Calculated properties

| formula | space group | case | method | remark | surface energy [J/m²] |
|---|---|---|---|---|---|
| Cs2AuBi | Cmcm | (001) surface | r2SCAN | - | 0.12 |
| Bi4O3(BO3)2 | P2_1/c | (111) surface | r²SCAN+rVV10 | - | 0.77 |
| AgSn2Se3 | C2/m | (10-1) surface | r²SCAN+rVV10 | - | 0.45 |
| MgY2Cu2 | P4/mbm | (100) surface, 7.6 Å film | HSE06 | doubtful: it includes the strain energy of another functional's geometry | 1.23 |